Task: estimate the r²SCAN+rVV10 with HSE06 band edges result for a Sn(In) center in ordered AgIn0.5Al0.5Te2 (I-4).
Answer: full width at half maximum of the emission band at 300 K for hole capture at charge 0 0.25 eV

Task: estimate the r²SCAN+rVV10 with HSE06 band edges result for Te vacancy in InGa2Te3 (C2/m) (site 4i at 0.47 0 0.68).
Answer: full width at half maximum of the emission band at 300 K for hole capture at charge -1 0.32 eV

Q: What does r²SCAN+rVV10 with HSE06 band edges give for an I(i) center in ScI3 (R-3)?
A: The FWHM at 300 K of the luminescence from electron capture by a centre of charge 0 is 0.37 eV.

Task: estimate the DD-RSH-CAM result for interstitial Ta in zinc-blende GaAs (F-43m).
Answer: full width at half maximum of the emission band at 300 K for hole capture at charge +1 0.26 eV

Q: What does r²SCAN with HSE06 band edges give for a V(O) center in B2O3-II (4a site at (0, 0.25, 0.93)) (remark: further charges may be stable)?
A: The full width at half maximum of the emission band at 300 K for hole capture at charge -1 is 1.16 eV.

Task: estimate the r²SCAN with HSE06 band edges result for a Pm(Hf) center in Hf3SnO8 (P2) (direct coordinates 0.5 0.5 0, Wyckoff symbol 1c).
Answer: FWHM at 300 K of the luminescence from electron capture by a centre of charge 0 0.66 eV

Q: What does r²SCAN with HSE06 band edges give for Tm on K's site in KTaP2O6(P2O7) (P212121) (remark: further charges may be stable)?
A: The full width at half maximum of the emission band at 300 K for hole capture at charge +1 is 0.79 eV.

Q: What does r²SCAN with HSE06 band edges give for a Sc(Mg) center in MgAl2SiN4 (I-42m) (remark: further charges may be stable)?
A: The full width at half maximum of the emission band at 300 K for hole capture at charge 0 is 0.60 eV.

Task: estimate the r²SCAN with HSE06 band edges result for O vacancy in Mg2TiO4 (P4122) (site 8d at 0.03 0.26 0.75) (remark: further charges may be stable).
Answer: full width at half maximum of the emission band at 300 K for hole capture at charge +1 0.77 eV

Task: estimate the r²SCAN with HSE06 band edges result for Cl on O's site in Sc2Mo3O12 (Pbcn) (site 8d at 0.17 0.36 0.2) (remark: further charges may be stable).
Answer: full width at half maximum of the emission band at 300 K for hole capture at charge 0 0.74 eV

Q: What does r²SCAN+rVV10 with HSE06 band edges give for interstitial S in Mg3Se2S (Cc) (remark: further charges may be stable)?
A: The full width at half maximum of the emission band at 300 K for hole capture at charge -2 is 0.48 eV.

Q: What does r²SCAN with HSE06 band edges give for a V(Si) center in open-framework Si (Si24) (8f (0, 0.03, 0.09)) (remark: In silicon so small a cell misses the pairing of the vacancy's bonds, so +1 comes out stable, which it isn't, and in r2SCAN the levels were 0.4 eV off)?
A: The full width at half maximum of the emission band at 300 K for hole capture at charge -1 is 0.19 eV.

Q: What does r²SCAN+rVV10 with HSE06 band edges give for a Ni(Cd) center in zinc-blende CdTe (remark: further charges may be stable)?
A: The full width at half maximum of the emission band at 300 K for hole capture at charge -1 is 0.21 eV.

Task: estimate the r²SCAN+rVV10 with HSE06 band edges result for a S(i) center in Ba2TiS4 (P2_1/m).
Answer: full width at half maximum of the emission band at 300 K for hole capture at charge -2 0.50 eV

Q: What does r²SCAN with HSE06 band edges give for a Cl(O) center in BaMgTe2O7 (Ama2) (direct coordinates 0.01 0.34 0.81, Wyckoff symbol 8c)?
A: The full width at half maximum of the emission band at 300 K for hole capture at charge -1 is 0.59 eV.

Q: What does r²SCAN with HSE06 band edges give for As on S's site in Ca2P2S6 (P21/c) (site 4e at 0.27 0.69 0.95)?
A: The FWHM at 300 K of the luminescence from electron capture by a centre of charge 0 is 0.44 eV.

Q: What does r²SCAN with HSE06 band edges give for Al on Ti's site in CaHfTi2O7 (P-1) (site 2i at 0.37 0.13 0.75)?
A: The FWHM at 300 K of the luminescence from electron capture by a centre of charge 0 is 0.68 eV.

Task: estimate the r²SCAN with HSE06 band edges result for an O(F) center in Ca5(BO3)3F (Cm) (remark: further charges may be stable).
Answer: FWHM at 300 K of the luminescence from electron capture by a centre of charge 0 0.73 eV

Task: estimate the r²SCAN with HSE06 band edges result for a V(O) center in Ca2BiGaO6 (P2_1/c) (4e (0.26, 0.7, 0.05)) (remark: further charges may be stable).
Answer: full width at half maximum of the emission band at 300 K for hole capture at charge +1 0.57 eV

Q: What does r²SCAN with HSE06 band edges give for a Ga(Nd) center in huntite-type NdGa3(BO3)4 (remark: further charges may be stable)?
A: The full width at half maximum of the emission band at 300 K for hole capture at charge -2 is 0.80 eV.

Q: What does r²SCAN with HSE06 band edges give for O vacancy in Al2GeO4F2 (Pnma) (site 4c at 0.03 0.25 0.28) (remark: further charges may be stable)?
A: The FWHM at 300 K of the luminescence from electron capture by a centre of charge +2 is 0.96 eV.

Q: What does r²SCAN+rVV10 with HSE06 band edges give for a Co(Mg) center in ordered Mg0.5Cd0.5Te (Cm) (2a site at (0.25, 0, 0.75))?
A: The full width at half maximum of the emission band at 300 K for hole capture at charge -1 is 0.24 eV.

Q: What does r²SCAN with HSE06 band edges give for an O(i) center in SrTiO3 (Imma) (remark: further charges may be stable; By its imaginary polar vibration the perfect crystal would distort at 0 K, and these numbers are for the undistorted form)?
A: The full width at half maximum of the emission band at 300 K for hole capture at charge -2 is 0.64 eV.

Task: estimate the r²SCAN+rVV10 with HSE06 band edges result for a Li(i) center in rhombohedral BiI3 (remark: further charges may be stable).
Answer: full width at half maximum of the emission band at 300 K for hole capture at charge 0 0.45 eV

Q: What does r²SCAN with HSE06 band edges give for a Mn(Mg) center in MgGa4O7 (C2/c)?
A: The full width at half maximum of the emission band at 300 K for hole capture at charge 0 is 0.69 eV.

Task: estimate the r²SCAN with HSE06 band edges result for a Mn(Ca) center in Ba2CaC6O6N6 (R-3) (remark: further charges may be stable).
Answer: FWHM at 300 K of the luminescence from electron capture by a centre of charge +1 0.80 eV

Task: estimate the r²SCAN with HSE06 band edges result for a V(S) center in BaPt2S3 (P4_12_12) (8b position, fractional coordinates 0.17, 0.26, 0.75) (remark: further charges may be stable).
Answer: FWHM at 300 K of the luminescence from electron capture by a centre of charge +1 0.29 eV

Q: What does r²SCAN+rVV10 with HSE06 band edges give for a V(Ni) center in O1-NiO2 (P-3m1) (remark: further charges may be stable)?
A: The full width at half maximum of the emission band at 300 K for hole capture at charge -1 is 0.23 eV.

Task: estimate the r²SCAN with HSE06 band edges result for W vacancy in ZnWO4 (P2/c) (remark: further charges may be stable).
Answer: full width at half maximum of the emission band at 300 K for hole capture at charge -2 0.56 eV

Task: estimate the HSE result for a K(Si) center in 4H-SiC (2a site at (0, 0, 0)).
Answer: full width at half maximum of the emission band at 300 K for hole capture at charge -1 0.33 eV

Task: estimate the r²SCAN with HSE06 band edges result for a V(As) center in BeZnGe2As4 (I-4) (remark: further charges may be stable).
Answer: FWHM at 300 K of the luminescence from electron capture by a centre of charge 0 0.25 eV

Q: What does r²SCAN with HSE06 band edges give for a Co(Mg) center in wolframite-type MgMoO4 (P2/c) (remark: further charges may be stable)?
A: The FWHM at 300 K of the luminescence from electron capture by a centre of charge +1 is 0.55 eV.